wurtsalt ZrZnN₂, Li-for-Zn substitution, chemical potentials set by the host's decomposition products by r2SCAN with HSE06 band edges => formation energy with Fermi level at valence band top (charge 0) 2.29 eV, formation energy with Fermi level at valence band top (charge -1) 2.30 eV
wollastonite (CaSiO₃) (P1̄, No. 2), Cl-for-O substitution, Wyckoff position 2i (0.24, 0.63, 0.52), at the chemical potential limit that most favours the defect by r2SCAN with HSE06 band edges => formation energy with Fermi level at valence band top (charge +1) -1.70 eV, formation energy with Fermi level at valence band top (charge 0) 3.33 eV, formation energy with Fermi level at valence band top (charge -1) 8.12 eV, formation energy with Fermi level at valence band top (charge -2) 15.14 eV, formation energy with Fermi level at valence band top (charge -3) 21.85 eV
AlGaO₃ (Pna2₁, No. 33), Si-for-Ga substitution, under growth conditions most conducive to the defect, on the 4a site at (0.18, 0.15, 0) by r2SCAN with HSE06 band edges (remark: further charges may be stable) => formation energy with Fermi level at valence band top (charge +1) -3.00 eV
ordered InAs₀.₂₅P₀.₇₅ (Amm2, No. 38), N-for-P substitution, 4d site at (0, 0.25, 0.62), at the chemical potential limit giving the lowest defect formation energy by r2SCAN+rVV10 with HSE06 band edges => formation energy with Fermi level at valence band top (charge 0) 1.56 eV, formation energy with Fermi level at valence band top (charge -1) 3.11 eV
AgAuO2 (P21/c), F on O's site, in equilibrium with the phases into which the crystal would decompose by r2SCAN with HSE06 band edges => formation energy with Fermi level at valence band top (charge +1) 0.50 eV, formation energy with Fermi level at valence band top (charge 0) 1.63 eV, formation energy with Fermi level at valence band top (charge -1) 2.90 eV
NaLi3SiO4 (I41/a), Tm on Na's site, in the growth that favours it most by r2SCAN with HSE06 band edges (remark: further charges may be stable) => formation energy with Fermi level at valence band top (charge +2) -6.50 eV, formation energy with Fermi level at valence band top (charge +1) -1.34 eV, formation energy with Fermi level at valence band top (charge 0) 4.38 eV
ordered CdSe₀.₅S₀.₅ (P3m1, No. 156), S vacancy defect, at the defect's most favorable μ limit by r2SCAN+rVV10 with HSE06 band edges (remark: further charges may be stable) => formation energy with Fermi level at valence band top (charge +2) -0.36 eV, formation energy with Fermi level at valence band top (charge +1) 0.96 eV, formation energy with Fermi level at valence band top (charge 0) 1.34 eV
Ag₂SrSiS₄ (I222, No. 23), N-for-S substitution, at the defect's most favorable μ limit by r2SCAN with HSE06 band edges => formation energy with Fermi level at valence band top (charge 0) 2.80 eV, formation energy with Fermi level at valence band top (charge -1) 2.84 eV
ZnSrAsF (P4/nmm, No. 129), F vacancy defect, at the defect's most favorable μ limit by r2SCAN with HSE06 band edges => formation energy with Fermi level at valence band top (charge +1) -0.02 eV, formation energy with Fermi level at valence band top (charge 0) 1.43 eV
AgCuHgSiS4 (I-4), Eu on Hg's site, in the growth that favours it most by r2SCAN with HSE06 band edges => formation energy with Fermi level at valence band top (charge +1) -0.13 eV, formation energy with Fermi level at valence band top (charge 0) 0.58 eV, formation energy with Fermi level at valence band top (charge -1) 2.44 eV
Ga₂O₃ (Pbcn, No. 60), C-for-O substitution, 8d (0.15, 0.39, 0.4), at the defect's most favourable chemical potentials by r2SCAN with HSE06 band edges (remark: further charges may be stable) => formation energy with Fermi level at valence band top (charge +4) -6.31 eV, formation energy with Fermi level at valence band top (charge +3) -3.17 eV, formation energy with Fermi level at valence band top (charge +1) 2.30 eV, formation energy with Fermi level at valence band top (charge 0) 4.99 eV, formation energy with Fermi level at valence band top (charge -1) 7.88 eV
Ag₂BaGeSe₄ (I222, No. 23), Ho-for-Ag substitution, at the defect's most favorable μ limit by r2SCAN+rVV10 with HSE06 band edges (remark: further charges may be stable) => formation energy with Fermi level at valence band top (charge +2) 2.03 eV, formation energy with Fermi level at valence band top (charge 0) 2.86 eV
SnTiBa₂O₆ (Fm3̄m, No. 225), Fe-for-Sn substitution, at the defect's most favorable μ limit by r2SCAN with HSE06 band edges (remark: further charges may be stable) => formation energy with Fermi level at valence band top (charge -1) 2.25 eV
CaAgP (P-62m), Sr on Ag's site, in the growth that favours it most by r2SCAN with HSE06 band edges => formation energy with Fermi level at valence band top (charge +1) 1.85 eV, formation energy with Fermi level at valence band top (charge 0) 1.99 eV
ordered HgGe₀.₅Si₀.₅As₂ (I4̄, No. 82), Co-for-Ge substitution, at the defect's most favorable μ limit by r2SCAN+rVV10 with HSE06 band edges (remark: further charges may be stable) => formation energy with Fermi level at valence band top (charge -1) 1.96 eV, formation energy with Fermi level at valence band top (charge -2) 2.35 eV
ordered Cd₀.₅Zn₀.₅O (Pna2₁, No. 33), Li-for-Cd substitution, at the defect's most favorable μ limit by r2SCAN with HSE06 band edges (remark: further charges may be stable) => formation energy with Fermi level at valence band top (charge +1) 1.72 eV, formation energy with Fermi level at valence band top (charge -1) 1.95 eV
BaAl2O(BO3)2 (R32), B on Al's site, in the growth that favours it most by r2SCAN with HSE06 band edges (remark: further charges may be stable) => formation energy with Fermi level at valence band top (charge 0) 1.09 eV, formation energy with Fermi level at valence band top (charge -1) 7.63 eV, formation energy with Fermi level at valence band top (charge -2) 13.92 eV
MgCdZn2Te4 (I-42m), Te vacancy, in the growth that favours it most by r2SCAN+rVV10 with HSE06 band edges => formation energy with Fermi level at valence band top (charge +2) 0.32 eV, formation energy with Fermi level at valence band top (charge +1) 1.41 eV, formation energy with Fermi level at valence band top (charge 0) 2.04 eV, formation energy with Fermi level at valence band top (charge -1) 4.09 eV, formation energy with Fermi level at valence band top (charge -2) 5.72 eV, formation energy with Fermi level at valence band top (charge -3) 8.72 eV
LaPS4 (I41/acd), Hf on La's site, site 8a at 0 0.25 0.38, in the growth that favours it most by r2SCAN+rVV10 with HSE06 band edges (remark: further charges may be stable) => formation energy with Fermi level at valence band top (charge +1) -0.62 eV, formation energy with Fermi level at valence band top (charge 0) 2.01 eV, formation energy with Fermi level at valence band top (charge -1) 4.47 eV
WSnCu₆Se₈ (F4̄3m, No. 216), antisite W on the Sn sublattice, at the defect's most favorable μ limit by r2SCAN with HSE06 band edges (remark: further charges may be stable) => formation energy with Fermi level at valence band top (charge +2) 0.00 eV, formation energy with Fermi level at valence band top (charge +1) 0.54 eV, formation energy with Fermi level at valence band top (charge 0) 1.32 eV
CaMgAsO₄F (C2/c, No. 15), S-for-F substitution, at the defect's most favorable μ limit by r2SCAN with HSE06 band edges (remark: further charges may be stable) => formation energy with Fermi level at valence band top (charge +3) -3.34 eV, formation energy with Fermi level at valence band top (charge +2) -0.68 eV, formation energy with Fermi level at valence band top (charge +1) 1.22 eV, formation energy with Fermi level at valence band top (charge 0) 4.17 eV, formation energy with Fermi level at valence band top (charge -1) 8.14 eV
AgMg2GaS4 (I-42m), Mg vacancy, in the growth that favours it most by r2SCAN with HSE06 band edges => formation energy with Fermi level at valence band top (charge +4) 2.12 eV, formation energy with Fermi level at valence band top (charge +3) 1.67 eV, formation energy with Fermi level at valence band top (charge +2) 1.46 eV, formation energy with Fermi level at valence band top (charge +1) 2.28 eV, formation energy with Fermi level at valence band top (charge -1) 3.27 eV, formation energy with Fermi level at valence band top (charge -2) 4.85 eV
pyrochlore Sc₂Si₂O₇, O vacancy defect, 48f site at (0.43, 0.12, 0.12), most favorable growth conditions for the defect by r2SCAN with HSE06 band edges (remark: further charges may be stable) => formation energy with Fermi level at valence band top (charge +2) -5.85 eV, formation energy with Fermi level at valence band top (charge +1) -1.78 eV, formation energy with Fermi level at valence band top (charge 0) 2.30 eV
HfScCuS₄ (Imma, No. 74), Mg-for-Sc substitution, at the defect's most favorable μ limit by r2SCAN with HSE06 band edges => formation energy with Fermi level at valence band top (charge 0) 0.77 eV, formation energy with Fermi level at valence band top (charge -1) 0.78 eV